{"formula": "orthorhombic Pt1 Zn3 Zr4", "sg": "Pmm2", "xc": "DFT (r2SCAN)", "energy above hull [meV/atom]": 62, "cohesive energy [eV/atom]": 4.59, "states at Fermi level [per eV per atom]": 0.75, "unenhanced Sommerfeld coefficient [mJ/(mol K²)]": 14.24, "density [g/cm³]": 8.29, "formation energy with spin-orbit coupling [eV/atom]": -0.482}
{"formula": "monoclinic Ba2 Ga1 Pt6 Sn1", "sg": "C2/m", "xc": "DFT (r2SCAN)", "energy above hull [meV/atom]": 55, "cohesive energy [eV/atom]": 5.18, "states at Fermi level [per eV per atom]": 0.32, "unenhanced Sommerfeld coefficient [mJ/(mol K²)]": 7.6, "density [g/cm³]": 11.79, "formation energy with spin-orbit coupling [eV/atom]": -0.707}
{"formula": "rhombohedral Ag1 Li4 S8 U3", "sg": "R-3m", "xc": "DFT (r2SCAN)", "energy above hull [meV/atom]": 49, "cohesive energy [eV/atom]": 4.64, "states at Fermi level [per eV per atom]": 0.24, "unenhanced Sommerfeld coefficient [mJ/(mol K²)]": 9.1, "density [g/cm³]": 5.56, "formation energy with spin-orbit coupling [eV/atom]": -1.560}
{"formula": "orthorhombic Au14 In1 Mn1", "sg": "Amm2", "xc": "DFT (r2SCAN)", "energy above hull [meV/atom]": 35, "cohesive energy [eV/atom]": 3.41, "states at Fermi level [per eV per atom]": 0.30, "unenhanced Sommerfeld coefficient [mJ/(mol K²)]": 11.2, "density [g/cm³]": 17.16, "formation energy with spin-orbit coupling [eV/atom]": -0.064}
{"formula": "monoclinic Br4 K1 O1 Re1", "sg": "C2/m", "xc": "r2SCAN+rVV10", "energy above hull [meV/atom]": 18, "cohesive energy [eV/atom]": 3.67, "states at Fermi level [per eV per atom]": 0.07, "unenhanced Sommerfeld coefficient [mJ/(mol K²)]": 1.12, "density [g/cm³]": 5.18, "formation energy with spin-orbit coupling [eV/atom]": -1.132}
{"formula": "trigonal As1 Te1", "sg": "P-3m1", "xc": "r2SCAN+rVV10", "energy above hull [meV/atom]": 37, "cohesive energy [eV/atom]": 2.75, "states at Fermi level [per eV per atom]": 0.04, "unenhanced Sommerfeld coefficient [mJ/(mol K²)]": 0.20, "density [g/cm³]": 6.29, "formation energy with spin-orbit coupling [eV/atom]": 0.034}
{"formula": "monoclinic Ga2 S3 Y6", "sg": "C2/m", "xc": "DFT (r2SCAN)", "energy above hull [meV/atom]": 87, "cohesive energy [eV/atom]": 5.03, "states at Fermi level [per eV per atom]": 0.54, "unenhanced Sommerfeld coefficient [mJ/(mol K²)]": 14.0, "density [g/cm³]": 4.72}
{"formula": "orthorhombic Bi1 Te3 Zr4", "sg": "Pmmn", "xc": "r2SCAN+rVV10", "energy above hull [meV/atom]": 31, "cohesive energy [eV/atom]": 5.15, "states at Fermi level [per eV per atom]": 0.59, "unenhanced Sommerfeld coefficient [mJ/(mol K²)]": 11.04, "density [g/cm³]": 7.72, "formation energy with spin-orbit coupling [eV/atom]": -0.893}
{"formula": "monoclinic Nb5 Ta2 W5", "sg": "C2/m", "xc": "DFT (r2SCAN)", "energy above hull [meV/atom]": 33, "cohesive energy [eV/atom]": 7.36, "states at Fermi level [per eV per atom]": 0.81, "unenhanced Sommerfeld coefficient [mJ/(mol K²)]": 23.0, "density [g/cm³]": 14.2, "formation energy with spin-orbit coupling [eV/atom]": -0.028}
{"formula": "orthorhombic Cu1 Ga2 La1 Pt2", "sg": "Cmmm", "xc": "DFT (r2SCAN)", "energy above hull [meV/atom]": 90, "cohesive energy [eV/atom]": 4.95, "states at Fermi level [per eV per atom]": 0.51, "unenhanced Sommerfeld coefficient [mJ/(mol K²)]": 7.14, "density [g/cm³]": 11.42, "formation energy with spin-orbit coupling [eV/atom]": -0.791}
{"formula": "hexagonal ordered CaMg0.5Zn1.5", "sg": "P6_3/mmc", "xc": "DFT (r2SCAN)", "energy above hull [meV/atom]": 44, "cohesive energy [eV/atom]": 1.94, "states at Fermi level [per eV per atom]": 0.52, "unenhanced Sommerfeld coefficient [mJ/(mol K²)]": 3.69, "density [g/cm³]": 3.86}
{"formula": "orthorhombic Ge1 Pd5", "sg": "Cmmm", "xc": "DFT (r2SCAN)", "energy above hull [meV/atom]": 66, "cohesive energy [eV/atom]": 4.31, "states at Fermi level [per eV per atom]": 0.53, "unenhanced Sommerfeld coefficient [mJ/(mol K²)]": 7.50, "density [g/cm³]": 11.29}
{"formula": "Pr5GeSi2", "sg": "I4/mcm", "xc": "DFT (r2SCAN)", "energy above hull [meV/atom]": 1, "states at Fermi level [per eV per atom]": 0.62, "unenhanced Sommerfeld coefficient [mJ/(mol K²)]": 11.68, "density [g/cm³]": 6.28, "net moment without 4f moments [μB per formula unit]": 0.97}
{"formula": "tetragonal Cr1 Ni9 Si2", "sg": "P4/mmm", "xc": "DFT (r2SCAN)", "energy above hull [meV/atom]": 21, "cohesive energy [eV/atom]": 4.83, "states at Fermi level [per eV per atom]": 0.62, "unenhanced Sommerfeld coefficient [mJ/(mol K²)]": 17.6, "density [g/cm³]": 8.33}
{"formula": "Ca2CuIn3", "sg": "Cm", "xc": "DFT (r2SCAN)", "energy above hull [meV/atom]": 39, "cohesive energy [eV/atom]": 3.00, "states at Fermi level [per eV per atom]": 0.42, "unenhanced Sommerfeld coefficient [mJ/(mol K²)]": 5.88, "density [g/cm³]": 5.47}
{"formula": "monoclinic C3 Hf2 S3 Ti4", "sg": "C2/c", "xc": "DFT (r2SCAN)", "energy above hull [meV/atom]": 17, "cohesive energy [eV/atom]": 6.69, "states at Fermi level [per eV per atom]": 0.23, "unenhanced Sommerfeld coefficient [mJ/(mol K²)]": 6.4, "density [g/cm³]": 7.06, "formation energy with spin-orbit coupling [eV/atom]": -1.430}
{"formula": "monoclinic La4 Si1 Sn1 Te2", "sg": "P2/m", "xc": "r2SCAN+rVV10", "energy above hull [meV/atom]": 37, "cohesive energy [eV/atom]": 5.16, "states at Fermi level [per eV per atom]": 0.13, "unenhanced Sommerfeld coefficient [mJ/(mol K²)]": 2.48, "density [g/cm³]": 5.89, "formation energy with spin-orbit coupling [eV/atom]": -1.381}
{"formula": "BaPdPtGa2", "sg": "P4/nmm", "xc": "DFT (r2SCAN)", "energy above hull [meV/atom]": 19, "cohesive energy [eV/atom]": 4.31, "states at Fermi level [per eV per atom]": 0.54, "unenhanced Sommerfeld coefficient [mJ/(mol K²)]": 6.40, "density [g/cm³]": 9.12, "formation energy with spin-orbit coupling [eV/atom]": -0.798}
{"formula": "tetragonal Ge1 Ta1 V1", "sg": "P4/nmm", "xc": "DFT (r2SCAN)", "energy above hull [meV/atom]": 43, "cohesive energy [eV/atom]": 5.93, "states at Fermi level [per eV per atom]": 0.46, "unenhanced Sommerfeld coefficient [mJ/(mol K²)]": 3.24, "density [g/cm³]": 11.12, "formation energy with spin-orbit coupling [eV/atom]": -0.432}
{"formula": "tetragonal Al1 Fe2 Rh4 Zn1", "sg": "P4/mmm", "xc": "DFT (r2SCAN)", "energy above hull [meV/atom]": 0.0, "cohesive energy [eV/atom]": 5.12, "states at Fermi level [per eV per atom]": 0.10, "unenhanced Sommerfeld coefficient [mJ/(mol K²)]": 1.84, "density [g/cm³]": 9.64}
{"formula": "orthorhombic La1 Mn1 Si2", "sg": "Pnma", "xc": "DFT (r2SCAN)", "energy above hull [meV/atom]": 28, "cohesive energy [eV/atom]": 4.76, "states at Fermi level [per eV per atom]": 0.43, "unenhanced Sommerfeld coefficient [mJ/(mol K²)]": 4.12, "density [g/cm³]": 5.28}
{"formula": "Am5V2O12", "sg": "C2/m", "xc": "r2SCAN+U", "energy above hull [meV/atom]": 13, "states at Fermi level [per eV per atom]": 0.46, "unenhanced Sommerfeld coefficient [mJ/(mol K²)]": 20.5, "density [g/cm³]": 9.65, "formation energy with spin-orbit coupling [eV/atom]": -3.147}
{"formula": "cubic Bi1 Mg1 Pd2", "sg": "Fm-3m", "xc": "DFT (r2SCAN)", "energy above hull [meV/atom]": 57, "cohesive energy [eV/atom]": 3.50, "states at Fermi level [per eV per atom]": 0.33, "unenhanced Sommerfeld coefficient [mJ/(mol K²)]": 3.12, "density [g/cm³]": 10.11, "formation energy with spin-orbit coupling [eV/atom]": -0.396}
{"formula": "SrMgGe", "sg": "P4/nmm", "xc": "DFT (r2SCAN)", "energy above hull [meV/atom]": 0.0, "cohesive energy [eV/atom]": 3.10, "states at Fermi level [per eV per atom]": 0.019, "unenhanced Sommerfeld coefficient [mJ/(mol K²)]": 0.12, "density [g/cm³]": 3.90}
{"formula": "monoclinic Ca2 Ir2 Mn1", "sg": "C2/c", "xc": "DFT (r2SCAN)", "energy above hull [meV/atom]": 0.0, "cohesive energy [eV/atom]": 4.77, "states at Fermi level [per eV per atom]": 0.70, "unenhanced Sommerfeld coefficient [mJ/(mol K²)]": 8.20, "density [g/cm³]": 8.26, "formation energy with spin-orbit coupling [eV/atom]": -0.428}
{"formula": "orthorhombic Mg2 Ni1 Zn1", "sg": "Imm2", "xc": "DFT (r2SCAN)", "energy above hull [meV/atom]": 76, "cohesive energy [eV/atom]": 2.50, "states at Fermi level [per eV per atom]": 0.37, "unenhanced Sommerfeld coefficient [mJ/(mol K²)]": 3.48, "density [g/cm³]": 4.61}
{"formula": "cubic Cu1 In1 Ni1 Y1", "sg": "F-43m", "xc": "DFT (r2SCAN)", "energy above hull [meV/atom]": 100, "cohesive energy [eV/atom]": 4.10, "states at Fermi level [per eV per atom]": 0.64, "unenhanced Sommerfeld coefficient [mJ/(mol K²)]": 6.00, "density [g/cm³]": 7.76}
{"formula": "monoclinic Br2 P1 Pt1", "sg": "Cm", "xc": "r2SCAN+rVV10", "energy above hull [meV/atom]": 41, "cohesive energy [eV/atom]": 3.61, "states at Fermi level [per eV per atom]": 0.28, "unenhanced Sommerfeld coefficient [mJ/(mol K²)]": 2.64, "density [g/cm³]": 6.84, "formation energy with spin-orbit coupling [eV/atom]": -0.441}
{"formula": "orthorhombic Cu3 La2 Si5", "sg": "Ibam", "xc": "DFT (r2SCAN)", "energy above hull [meV/atom]": 72, "cohesive energy [eV/atom]": 4.79, "states at Fermi level [per eV per atom]": 0.28, "unenhanced Sommerfeld coefficient [mJ/(mol K²)]": 6.6, "density [g/cm³]": 5.85}
{"formula": "tetragonal Ga12 La2 Ni1", "sg": "P4/nbm", "xc": "DFT (r2SCAN)", "energy above hull [meV/atom]": 2, "cohesive energy [eV/atom]": 3.58, "states at Fermi level [per eV per atom]": 0.24, "unenhanced Sommerfeld coefficient [mJ/(mol K²)]": 8.5, "density [g/cm³]": 6.86}
{"formula": "hexagonal Al1 B8 Nb2 Zr1", "sg": "P6/mmm", "xc": "DFT (r2SCAN)", "energy above hull [meV/atom]": 39, "cohesive energy [eV/atom]": 6.62, "states at Fermi level [per eV per atom]": 0.22, "unenhanced Sommerfeld coefficient [mJ/(mol K²)]": 6.2, "density [g/cm³]": 5.79}
{"formula": "tetragonal Mn1 Rh3 Sn4 Sr2", "sg": "P-4m2", "xc": "DFT (r2SCAN)", "energy above hull [meV/atom]": 107, "cohesive energy [eV/atom]": 4.18, "states at Fermi level [per eV per atom]": 0.66, "unenhanced Sommerfeld coefficient [mJ/(mol K²)]": 15.6, "density [g/cm³]": 7.41, "formation energy with spin-orbit coupling [eV/atom]": -0.563}